With PBE, we obtain for CaNiC$_2$ in P1, triclinic a unit cell volume (12 atoms) of 152.6 Å³ and a volume per atom of 12.72 Å³.
With r²SCAN, we obtain for TiTaFeCoAs$_2$ in P2$_1$/m, monoclinic a cell volume of 166.7 Å³ and a number of formula units Z of 2.
Calculations on SrY2Sc7As2S8 in C2/m with r²SCAN yield a unit cell volume of 790.4 Å³ and a number of atoms in the cell of 40.
Calculations on CuSnBi in Fddd, orthorhombic with PET-OMat-S (machine-learned potential) yield a unit cell volume of 1120 Å³ and a number of atoms in the cell of 48.
Calculations on FeCoNi in P4/mmm, tetragonal with PBEsol yield a conventional cell volume of 63.68 Å³ and a number of formula units Z of 2.
With r²SCAN, we obtain for CsCl-type TiCo a volume of the conventional unit cell of 26.68 Å³ and a number of formula units Z of 1.
Calculations on BaMgPd$_2$Al$_2$ in P$\bar{3}$m1, trigonal with PET-MAD-S 1.6 (machine-learned potential) yield a volume of the unit cell of 133.2 Å³ and a number of atoms in the cell of 6.
With r²SCAN, we obtain for Lu$_{15}$Co$_{16}$Ni$_{17}$ in R$\bar{3}$m, rhombohedral a conventional cell volume (hexagonal axes, Z = 3) of 2065 Å³.